Simulation summary

cubic double perovskite strontium aluminum niobate was studied in revPBE, where its cell volume equals 493.2 Å³ and its number of atoms in the cell equals 40.
Within DFT-PBEsol, Rh2Ir (space group Immm) is found to have a cell volume of 82.02 Å³ and a number of atoms in the cell of 6.
gadolinium oxide (space group P-4m2) was studied in rigid-ion Morse (force field), where its cell volume equals 88.31 Å³ and its number of formula units Z equals 1.
Within PBE+D3, CsLu7Se11 (space group Cmce) is found to have a cell volume (152 atoms) of 4213 Å³.